Computed values

| crystal | symmetry | system | method | result |
|---|---|---|---|---|
| Ni2Rh2Zn | C2/m | - | DFT (r2SCAN) | shear modulus 83.2 GPa; Young's modulus 220 GPa; Poisson ratio 0.32; density 10.4 g/cm³; hydrostatic bulk modulus 206 GPa; universal anisotropy index 1.0 |
| YBi3O4Cl4 | Pmm2 | - | r²SCAN+rVV10 shifted to the HSE06 gap | onset of direct absorption at 1 per μm 4.23 eV; computed onset above band gap 0.41 eV; onset of direct absorption at 10 per μm 5.20 eV; direct absorption at 589 nm 0.00 per μm; efficiency of an ideal solar cell 0.5 μm thick by direct absorption 0.0 % |
| Ti2AlB2 | P4/mbm | - | DFT (r2SCAN) | field gradient Vzz (Ti) 3.29 ×10²¹ V/m²; field gradient's asymmetry (Ti) 0.76; quadrupole coupling size (Ti) 19.6 MHz; highest NQR line (Ti) 3.95 MHz; field gradient Vzz (Al) -0.23 ×10²¹ V/m²; field gradient's asymmetry (Al) 0.00 |
| TlCu12Al11Te12S12 | P1 | - | B3LYP | magnetic moment 0.00 μB per atom |
| LuSc5Au6Sb8 | P1 | - | hybrid DFT (HSE06) | computed band gap 0.83 eV |
| RbCrOsO6 | P312 | - | DFT (r2SCAN) | magnetic moment 0.00 μB per atom |
| LaAg2GeSi | I4mm | - | DFT (r2SCAN) | unscreened plasma energy of free electrons 4.24 eV; least unscreened plasma energy over polarisations 4.05 eV; lowest plasmon 13.13 eV; sunlight absorbed by an opaque piece 48 %; daylight through a 10 nm film 29 %; width of hyperbolic range 0.00 eV |
| SrCaO2 | I41/amd | ε_[110] = -3%, uniaxial | DFT-PBEsol | lowest optical phonon at the zone centre (negative if imaginary) 134.1 cm⁻¹; mean electronic relative permittivity 3.882; long-wavelength refractive index (mean over directions) 1.970 |
| Ag2GaAlSe4 | I-4 | Ag-site vacancy, Wyckoff 2c, x = 0, y = 0.5, z = 0.25, in the chemical potential limit that most favors the defect | r²SCAN+rVV10 with HSE06 band edges | formation energy with Fermi level in mid gap -0.06 eV |
| Cd2Hg2ZnS5 | R3m | -1.5% biaxial strain in the (0001) plane | hybrid DFT (HSE06) | lowest optical phonon at the zone centre (negative if imaginary) 23.41 cm⁻¹ |
| Sc4Sb3Se | Cmmm | neutral antisite Sb on the Sc sublattice (next to 4 Sb and 2 Se), supercell size: 32 atoms | r²SCAN+SOC | density of states within about 0.4 eV of the Fermi level 0.335 states/eV per atom |
| Ca3Co2Ge7 | Cmmm | - | DFT (r2SCAN) | width of hyperbolic range 0.00 eV; mean interband ε2 from 800 to 2500 nm 39 |
| Al4SbAs3 | P-43m | at 300 K | r²SCAN+rVV10 | lattice thermal conductivity 53 W/(m K); isotopically pure lattice thermal conductivity 54 W/(m K); lattice thermal conductivity in 100 nm grains 16 W/(m K); lattice thermal diffusivity 35 mm²/s; isochoric heat capacity 1.52 MJ/(m³ K); heat capacity weighted anharmonic linewidth percent of frequency 0.25 |
| Cs2Ag2TiS4 | P42/mcm | - | r²SCAN+rVV10 | electrons per atom (filled shells, Cs 5p) 6.0; band centre from the valence band top (filled shells, Cs 5p) -8.46 eV; electrons per atom (filled shells, Ag 4d) 9.7; band centre from the valence band top (filled shells, Ag 4d) -3.65 eV; electrons per atom (filled shells, Ti 3d) 2.8; band centre from the valence band top (filled shells, Ti 3d) -2.61 eV |
| Ag2TeSe3 | Cc | - | r²SCAN+rVV10 | plasma frequency 0.70 eV; rms Fermi velocity 3.03 ×10⁵ m/s; resistivity times mean free path 327 ×10⁻¹⁶ Ω m²; lowest plasma frequency 0.37 eV; highest plasma frequency 0.83 eV; resistivity times mean free path along best axis 239 ×10⁻¹⁶ Ω m² |
| CaRuIrB2 | I-4m2 | - | DFT (r2SCAN) | resistivity times mean free path along worst axis 39.3 ×10⁻¹⁶ Ω m² |